Simulation summary

According to r2SCAN+rVV10, DyS6Y3 in #11 has a unit-cell volume (Z = 2) of 427.0 Å³.

According to DFT (r2SCAN), TiHf2TaO8 in C222 (remark: not the ground state) has a unit-cell volume (24 atoms) of 320.1 Å³.

At the DFT (PBE) level, HfO8Ti2Zr in #21 shows a unit-cell volume of 314.4 Å³, a number of formula units Z of 2 and a volume per atom of 13.10 Å³.

At the HSE06+D3 level, Hf2SSe5Sn in #8 shows a unit-cell volume of 465.6 Å³ and a number of formula units Z of 2.